Calculated properties

Zn12Gd [I4/mmm, no. 139] by r²SCAN → formation energy relative to the convex hull 6 meV atom⁻¹, cohesive energy per atom 1.88 eV/atom, N(E_F) 0.18 per eV per atom, Sommerfeld parameter γ from the bare DOS at E_F 5.5 mJ/(mol K²), D_calc 7.93 g/cm³
BaSr6Mg6 [Immm] by r²SCAN → formation energy relative to the convex hull 90 meV atom⁻¹, cohesive energy per atom 1.76 eV/atom, N(E_F) 1.03 per eV per atom, Sommerfeld parameter γ from the bare DOS at E_F 31.5 mJ/(mol K²), D_calc 2.59 g/cm³
Ir5InAl4 [P4/mmm] by r²SCAN → formation energy relative to the convex hull 3 meV atom⁻¹, cohesive energy per atom 6.11 eV/atom, N(E_F) 0.24 per eV per atom, Sommerfeld parameter γ from the bare DOS at E_F 5.8 mJ/(mol K²), D_calc 13.93 g/cm³, spin-orbit-corrected formation energy per atom -0.840 eV/atom
CuZnScTe3 [C2/m], element: Cu by r2SCAN, harmonic → first phonon band gap edge ratio from r2SCAN (upper/lower, 1 when there is no gap) 1, DFT-r2SCAN zero point energy 23.5 meV atom⁻¹, phonon entropy at 298 K calculated with r2SCAN 243.6 J/(mol K), Cu phonon band center from r2SCAN 116 cm⁻¹, mean force constant of Cu (r2SCAN) 57 N/m, one-dimensional root-mean-square displacement of copper at 0 K from r2SCAN 0.0523 Å
AlMn4Ti3 [P4/mmm, no. 123] by r²SCAN → cohesive energy per atom 4.01 eV/atom, N(E_F) 0.85 per eV per atom, Sommerfeld parameter γ from the bare DOS at E_F 16.00 mJ/(mol K²), D_calc 5.60 g/cm³
ZnFeTi [P3m1, no. 156], double counting: fixed, bands: r2scan, kelvin: 600 by r2SCAN+DMFT at 600 K with a fixed double counting → relative DMFT spectral weight of the magnetic ions at the poorer gap edge (taken as 0 for no gap or a gap set by a wide band) 0.00 %, electronic heat capacity coefficient by DMFT 17.1 mJ/(mol K²)
Mo7V2 [P-3m1, no. 164] by r²SCAN → formation energy relative to the convex hull 0.0 meV atom⁻¹, cohesive energy per atom 5.52 eV/atom, N(E_F) 0.51 per eV per atom, Sommerfeld parameter γ from the bare DOS at E_F 10.80 mJ/(mol K²), D_calc 9.47 g/cm³
LaSeCl [Pnma, no. 62] by r2SCAN+rVV10 → molar heat capacity at constant volume at 50 K 26.4 J/(mol K), molar heat capacity at constant volume at 100 K 52.8 J/(mol K), molar heat capacity at constant volume at 200 K 67.8 J/(mol K), molar heat capacity at constant volume at 298 K 71.7 J/(mol K), molar heat capacity at constant volume at 600 K 74.1 J/(mol K), molar heat capacity at constant volume at 1000 K 74.4 J/(mol K)
MgAs2 [I4122] by r²SCAN → S_vib at 50 K 11.4 J/(mol K), S_vib at 100 K 33.3 J/(mol K), S_vib at 200 K 71.7 J/(mol K), S_vib at 298 K 98.4 J/(mol K), S_vib at 600 K 148.8 J/(mol K), S_vib at 1000 K 186.6 J/(mol K)
Al2Pt2CoLa [Cccm, no. 66] by PBEsol+DMFT → Sommerfeld coefficient γ 5.766 mJ/(mol K²)
ZnCuScY [F-43m, no. 216] by r²SCAN → formation energy relative to the convex hull 39 meV atom⁻¹, cohesive energy per atom 3.67 eV/atom, N(E_F) 0.71 per eV per atom, Sommerfeld parameter γ from the bare DOS at E_F 6.68 mJ/(mol K²), D_calc 5.52 g/cm³
anti-K2NiF4-type Bi2Ca4O, element: O by a learned potential, harmonic, on a structure that the potential relaxed and DFT didn't → ω_upper/ω_lower of the lowest phonon gap (MLIP, 1 if none) 1.04, MLIP zero-point energy E_ZPE 30.9 meV atom⁻¹, vibrational entropy at 298 K from a machine-learning potential 247.8 J/(mol K), average vibrational frequency of O from a machine-learning potential 299 cm⁻¹, one-dimensional root-mean-square displacement of oxygen at 298 K (MLIP) 0.125 Å
primitive tetragonal Rh4YB4 by r²SCAN → S_vib at 50 K 15.3 J/(mol K), S_vib at 100 K 60.3 J/(mol K), S_vib at 200 K 146.7 J/(mol K), S_vib at 298 K 215.1 J/(mol K), S_vib at 600 K 356.4 J/(mol K), S_vib at 1000 K 467.1 J/(mol K)
AuAg2Mg2 [C2/m, no. 12] by r²SCAN → formation energy relative to the convex hull 49 meV atom⁻¹, cohesive energy per atom 2.82 eV/atom, N(E_F) 0.27 per eV per atom, Sommerfeld parameter γ from the bare DOS at E_F 3.15 mJ/(mol K²), D_calc 8.69 g/cm³, spin-orbit-corrected formation energy per atom -0.304 eV/atom
Pd3Mg2Sb2 [R3m, no. 160] by r²SCAN → formation energy relative to the convex hull 27 meV atom⁻¹, cohesive energy per atom 3.59 eV/atom, N(E_F) 0.39 per eV per atom, Sommerfeld parameter γ from the bare DOS at E_F 6.44 mJ/(mol K²), D_calc 7.74 g/cm³, spin-orbit-corrected formation energy per atom -0.609 eV/atom
layered antiperovskite Na4OI2 by r²SCAN → S_vib at 50 K 40.6 J/(mol K), S_vib at 100 K 105.0 J/(mol K), S_vib at 200 K 200.2 J/(mol K), S_vib at 298 K 263.9 J/(mol K), S_vib at 600 K 382.2 J/(mol K), S_vib at 1000 K 470.4 J/(mol K)
Pd2RuY4 [R-3m, no. 166] by r²SCAN → formation energy relative to the convex hull 62 meV atom⁻¹, cohesive energy per atom 5.04 eV/atom, N(E_F) 0.51 per eV per atom, Sommerfeld parameter γ from the bare DOS at E_F 8.40 mJ/(mol K²), D_calc 6.77 g/cm³
Co2BaSi2O7 [C2/c, no. 15] by r2SCAN+U → molar heat capacity at constant volume at 50 K 43 J/(mol K), molar heat capacity at constant volume at 100 K 97 J/(mol K), molar heat capacity at constant volume at 200 K 169 J/(mol K), molar heat capacity at constant volume at 298 K 211 J/(mol K), molar heat capacity at constant volume at 600 K 268 J/(mol K), molar heat capacity at constant volume at 1000 K 287 J/(mol K)
InAu3Ca4 [Pmmm, no. 47] by r²SCAN → formation energy relative to the convex hull 48 meV atom⁻¹, cohesive energy per atom 3.36 eV/atom, N(E_F) 0.45 per eV per atom, Sommerfeld parameter γ from the bare DOS at E_F 8.40 mJ/(mol K²), D_calc 7.31 g/cm³, spin-orbit-corrected formation energy per atom -0.741 eV/atom
Cr4MgSe8 [F-43m, no. 216] by r²SCAN → molar heat capacity at constant volume at 50 K 96 J/(mol K), molar heat capacity at constant volume at 100 K 207 J/(mol K), molar heat capacity at constant volume at 200 K 283 J/(mol K), molar heat capacity at constant volume at 298 K 304 J/(mol K), molar heat capacity at constant volume at 600 K 320 J/(mol K), molar heat capacity at constant volume at 1000 K 322 J/(mol K)
Zn4IrCa [Pmma, no. 51] by r²SCAN → formation energy relative to the convex hull 73 meV atom⁻¹, cohesive energy per atom 2.81 eV/atom, N(E_F) 0.36 per eV per atom, Sommerfeld parameter γ from the bare DOS at E_F 5.10 mJ/(mol K²), D_calc 7.54 g/cm³, spin-orbit-corrected formation energy per atom -0.287 eV/atom
Pt3RhNiW [Cmcm, no. 63] by r²SCAN → formation energy relative to the convex hull 92 meV atom⁻¹, cohesive energy per atom 6.01 eV/atom, N(E_F) 0.73 per eV per atom, Sommerfeld parameter γ from the bare DOS at E_F 10.32 mJ/(mol K²), D_calc 17.91 g/cm³, spin-orbit-corrected formation energy per atom -0.140 eV/atom
Mo2SbS2 [P21/m, no. 11] by r²SCAN → formation energy relative to the convex hull 0.0 meV atom⁻¹, cohesive energy per atom 4.55 eV/atom, N(E_F) 0.36 per eV per atom, Sommerfeld parameter γ from the bare DOS at E_F 4.25 mJ/(mol K²), D_calc 6.53 g/cm³, spin-orbit-corrected formation energy per atom -0.606 eV/atom
MnCo2Se4 [Fd-3m, no. 227] by r²SCAN → molar heat capacity at constant volume at 50 K 35.7 J/(mol K), molar heat capacity at constant volume at 100 K 97.3 J/(mol K), molar heat capacity at constant volume at 200 K 147.7 J/(mol K), molar heat capacity at constant volume at 298 K 161.7 J/(mol K), molar heat capacity at constant volume at 600 K 171.5 J/(mol K), molar heat capacity at constant volume at 1000 K 173.6 J/(mol K)
Ir3Hf2Sc [P4/mmm, no. 123] by r²SCAN → formation energy relative to the convex hull 54 meV atom⁻¹, cohesive energy per atom 7.38 eV/atom, N(E_F) 0.53 per eV per atom, Sommerfeld parameter γ from the bare DOS at E_F 7.56 mJ/(mol K²), D_calc 15.82 g/cm³, spin-orbit-corrected formation energy per atom -1.018 eV/atom
AlCr [Fd-3m, no. 227], +3% biaxial strain in the (110) plane, other dimensions held by PBEsol+DMFT → Sommerfeld coefficient γ 1.292 mJ/(mol K²)
PdRh3Ge2 [Pmc21, no. 26] by r²SCAN → formation energy relative to the convex hull 8 meV atom⁻¹, cohesive energy per atom 5.18 eV/atom, N(E_F) 0.61 per eV per atom, Sommerfeld parameter γ from the bare DOS at E_F 8.64 mJ/(mol K²), D_calc 10.92 g/cm³
amorphous In0.52Sn0.48O1.74 by r2SCAN+rVV10 (remark: a learned potential made the glass) → phonon entropy S_ph (T = 300 K) 2.54 k_B per atom, zero-point vibrational energy 64.6 meV atom⁻¹
Ru5Ta2Si [Pbam, no. 55] by r²SCAN → formation energy relative to the convex hull 0.0 meV atom⁻¹, cohesive energy per atom 7.01 eV/atom, N(E_F) 0.51 per eV per atom, Sommerfeld parameter γ from the bare DOS at E_F 9.68 mJ/(mol K²), D_calc 13.02 g/cm³, spin-orbit-corrected formation energy per atom -0.508 eV/atom
Cr8Rh [I4/mmm] by r²SCAN → formation energy relative to the convex hull 54 meV atom⁻¹, cohesive energy per atom 3.68 eV/atom, N(E_F) 0.64 per eV per atom, Sommerfeld parameter γ from the bare DOS at E_F 13.59 mJ/(mol K²), D_calc 7.25 g/cm³
RuSi4P4 [P1, no. 1] by r²SCAN → molar heat capacity at constant volume at 50 K 15.3 J/(mol K), molar heat capacity at constant volume at 100 K 63.9 J/(mol K), molar heat capacity at constant volume at 200 K 143.1 J/(mol K), molar heat capacity at constant volume at 298 K 180.0 J/(mol K), molar heat capacity at constant volume at 600 K 211.5 J/(mol K), molar heat capacity at constant volume at 1000 K 219.6 J/(mol K)
NbLaGe3 [P63/mmc, no. 194] by r²SCAN → formation energy relative to the convex hull 0.0 meV atom⁻¹, cohesive energy per atom 5.07 eV/atom, N(E_F) 0.52 per eV per atom, Sommerfeld parameter γ from the bare DOS at E_F 6.10 mJ/(mol K²), D_calc 7.18 g/cm³